Calculated properties

r2SCAN predicts that CuFe2Ni5 in No. 139 has a DOS at the Fermi level of 0.46 per eV per atom.

r²SCAN+rVV10 predicts that 1T-CNb2S2 has an electric field gradient V_zz at Nb of -2.95 ×10²¹ V/m², a η of the EFG at Nb of 0.00, an abs(C_Q) for Nb of 22.8 MHz, a highest-frequency Nb NQR line of 3.80 MHz, an electric field gradient V_zz at C of 0.20 ×10²¹ V/m² and a η of the EFG at C of 0.00.

PBEsol gives Al3InPSb3 in No. 160 a shear modulus (VRH average) of 29.30 GPa, a VRH Young's modulus of 74.84 GPa, an elastic stiffness c11 of 100.6 GPa, an elastic stiffness c12 of 36.23 GPa and an elastic stiffness c13 of 30.75 GPa.

r2SCAN gives Ga2Ge7 in No. 164 a mass per unit volume of 5.22 g/cm^3, a ΔE vs. competing phases of 79 meV/atom, an atomization energy per atom of 3.57 eV/atom and a D(E_F) of 0.12 per eV per atom.

r2SCAN gives 75R-SiC in R3m a hull distance of 0.0 meV/atom, an atomization energy per atom of 6.44 eV/atom and a mass per unit volume of 3.22 g/cm^3. In experiments on it, the density is 3.21 g/cm³ (75R). In experiments on SiC (phase not stated), the cohesive energy is 1230 kJ/mol.

r2SCAN gives Ni3PtS6Tl2 in No. 164 a m_h* (ab plane) of 1.1 m0 and a hole effective mass along [001] of 0.78 m0.

LDA predicts that Al3AsN2 in No. 36 (remark: doubtful) has a direction-averaged hole mass m_h (harmonic mean) of 0.901 m0.

HSE06 predicts that Al3GaP4 in No. 215 has a calculated band-gap energy of 2.31 eV.

r2SCAN predicts that CaLa2HfO6 in P21/c has a hole mass 7° off the a-axis of 3.2 m0, a b-axis hole effective mass of 4.4 m0 and a m_h at 7° to the (001) plane normal of 4.5 m0.

r²SCAN+rVV10 predicts that Yb(IO3)3·2H2O in No. 2 has an average Bader volume per Yb atom of 11.8 Å³, an average Bader volume per H atom of 1.9 Å³, an average Bader volume per I atom of 15.8 Å³ and an average Bader volume per O atom of 14.8 Å³.

PBEsol predicts that C14H14I6Sn in Cc (at 3 GPa) has a calculated E_g^dir of 0.356 eV.

BEEF-vdW predicts that the (001) surface plane of NiO3Si in No. 15 (thickness t = 7.3 Å) (remark: doubtful: it includes the strain energy of another functional's geometry) has a surface energy of 1.12 J/m2.

r2SCAN gives NaNdO8S2 in No. 2 an electric field gradient V_zz at Na of 0.79 ×10²¹ V/m², a η of the EFG at Na of 0.52, an abs(C_Q) for Na of 1.98 MHz and a highest-frequency Na NQR line of 1.03 MHz.

r2SCAN predicts that InPtSr2 in No. 38 has a strontium 4d density of states at the Fermi energy per eV per strontium atom of 0.53, a platinum 5d density of states at the Fermi energy per eV per platinum atom of 0.22, an indium 5s density of states at the Fermi energy per eV per indium atom of 0.038 and an indium 5p density of states at the Fermi energy per eV per indium atom of 0.77.

PBEsol gives MgRhRuZr in No. 99 an elastic stiffness c13 of 94.44 GPa, an elastic stiffness c33 of 239.9 GPa, an elastic stiffness c44 of 60.52 GPa, a direction-averaged ω_p of 4.882 eV, a Drude ħω_p (ab-plane component) of 4.754 eV and an intraband plasma energy for polarisation parallel to the c axis of 5.127 eV.

HSE06 with spin–orbit coupling predicts that electron carriers in CdCl2OPb in No. 14 has a maximum S²σ/τ at 300 K of 6.5 ×10¹⁰ W/(m K² s), a maximum S²σ/τ at 600 K of 14 ×10¹⁰ W/(m K² s) and a maximum S²σ/τ at 900 K of 18 ×10¹⁰ W/(m K² s).